DFT results

Mg6MnPt5 (space group Immm) / r2SCAN / electric field gradient Vzz at Mn: 5.87 ×10²¹ V/m² / asymmetry parameter of the electric field gradient at Mn: 0.36 / magnitude of the Mn quadrupole coupling constant: 46.8 MHz / highest-frequency Mn NQR line: 13.7 MHz
SnPtS₃Se (space group #8), 2D slab, 1L nanosheet / r2SCAN+D3(BJ) (remark: doubtful) / surface electron affinity: 4.77 eV
Ag₂Si₂O₅ (space group #60), n-type conduction / HSE06 + spin-orbit coupling / S (300 K, doping 1e+18 cm⁻³): -432 μV/K / S (300 K, doping 1e+19 cm⁻³): -239 μV/K / S (300 K, doping 1e+20 cm⁻³): -83 μV/K / S (300 K, doping 1e+21 cm⁻³): -21 μV/K
cadmium zinc telluride Cd₂ZnTe₃ (space group #36) / PBEsol / polycrystalline transverse sound velocity: 1.662 km/s / Debye temperature from elastic constants: 174.9 K